Calculated properties

When N at the O position (N_{O}) in hexagonal Mg2Ti3O8 (space group P63mc) (2b site (1/3, 2/3, 0.79)) is calculated with r2SCAN with HSE06 band edges (remark: further charges may be stable), the transition level (-1/+3) above E_v is 1.60 eV and the transition level (-1/+3) below E_c is 2.79 eV.